{"formula": "As2BGaSi4", "sg": "I-4", "xc": "PET-MAD-S 1.6 (machine-learned potential)", "formation energy from the elements [eV per atom]": 0.0}